DFT results

CuHg2AlTeS3 (P1)
functional: DFT-r2SCAN
lowest ω$_{opt}$(Γ) (< 0 if imaginary): 28.23 1/cm

CdPb$_{4}$S$_{2}$Se$_{3}$ (Imm2), same cell size and shape as CdHg$_{4}$S$_{2}$Se$_{3}$
functional: DFT-PBEsol
lowest ω$_{opt}$(Γ) (< 0 if imaginary): -100.8 1/cm